DFT results

## GeP [P42/m]
r2SCAN results
cell volume V (Z = 4): 185.3 Å³
volume per atom: 23.16 Å³

## GeSiO4 [C2221]
RPBE results
cell volume V: 359.9 Å³
number of formula units Z: 4
volume per atom: 15.00 Å³

## SnPbBa2O6 [P4/mmm]
r2SCAN results
cell volume V: 149.9 Å³
number of atoms in the cell: 10

## HfAuIn [Cmcm]
PBEsol results
cell volume V (Z = 4): 252.6 Å³

## mercury titanate [R-3]
r2SCAN+U results
cell volume V (hexagonal axes, Z = 6): 372.3 Å³

## Cu2CaSi2 [I4/mmm]
PET-OMAD-S (machine-learned potential) results
cell volume V: 157.1 Å³
number of atoms in the cell: 10

## ordered In0.5Ga0.5P [Pmn21]
PBEsol results
cell volume V: 180.8 Å³
number of atoms in the cell: 8

## Hg2CdSeO6 [P-1]
PBEsol results
cell volume V (Z = 2): 308.9 Å³

## ZnHg2Te2S [Cmc21]
r2SCAN+rVV10 results
cell volume V: 692.4 Å³
number of formula units Z: 4
volume per atom: 28.85 Å³

## Pd6Ca2P3 [P-62m]
r2SCAN results
cell volume V: 189.2 Å³
number of atoms in the cell: 11

## tetramanganese nitride [Pm-3m]
PBEsol results
remark: doubtful
cell volume V (Z = 1): 50.20 Å³

## Au2Y4O [P21/m]
r2SCAN results
cell volume V: 342.9 Å³
number of atoms in the cell: 14

## Cd4MgS4Te [I-4m2]
MACE-MPA-0 (machine-learned potential) results
cell volume V: 549.5 Å³
number of formula units Z: 2
volume per atom: 27.47 Å³

## YCdAsSe [R3m]
vdW-DF-cx results
cell volume V (hexagonal axes, Z = 3): 372.0 Å³

## LaAg2As2 [P-3m1]
r2SCAN results
cell volume V: 116.7 Å³
number of atoms in the cell: 5

## AlTlPAs [P3m1]
PBE results
cell volume V (Z = 1): 103.5 Å³
volume per atom: 25.87 Å³

## MnCaO2 [R-3m]
r2SCAN results
cell volume V (hexagonal axes, Z = 3): 146.0 Å³

## S2ClAsF6 [P1]
r2SCAN+D4 results
cell volume V: 174.4 Å³
number of formula units Z: 1
volume per atom: 17.44 Å³

## cadmium sulfide [P63mc]
r2SCAN+rVV10 results
cell volume V: 300.5 Å³
number of formula units Z: 6

## TaMn2Se6 [C2/m]
r2SCAN results
cell volume V (Z = 2): 396.4 Å³

## AlInZnZr [Pmmm]
HSE06 results
cell volume V: 73.76 Å³
number of atoms in the cell: 4

## Ag3Ni2La [P6/mmm]
HSE06 results
cell volume V: 110.2 Å³
number of atoms in the cell: 6

## Re2Ho2C3 [C2/m]
PBEsol results
cell volume V: 191.9 Å³
number of atoms in the cell: 14

## Zn2Ni4Ti4Ge5 [I-4]
HSE06 results
cell volume V (30 atoms): 455.4 Å³
volume per atom: 15.18 Å³

## Pt3B [P6322]
r2SCAN results
cell volume V (8 atoms): 109.2 Å³

## AlTi4N3 [P63/mmc]
MACE-MPA-0 (machine-learned potential) results
cell volume V (Z = 2): 181.1 Å³
volume per atom: 11.32 Å³

## SnCa3S4 [Pmmm]
HSE06 results
cell volume V: 189.8 Å³
number of formula units Z: 1

## SnZn4MgO6 [P3m1]
PBE results
cell volume V: 159.3 Å³
number of atoms in the cell: 12

## YCs2F6 [Fm-3m]
r2SCAN results
cell volume V: 794.9 Å³
number of formula units Z: 4

## Pb2YInSe5 [Cmc21]
PBEsol results
cell volume V (36 atoms): 962.9 Å³
volume per atom: 26.75 Å³

## Sn2ZrS2Se4 [P3m1]
rVV10 results
cell volume V: 231.1 Å³
number of formula units Z: 1
volume per atom: 25.68 Å³

## TeSe2 [C2]
r2SCAN+D3(BJ) results
cell volume V (6 atoms): 174.1 Å³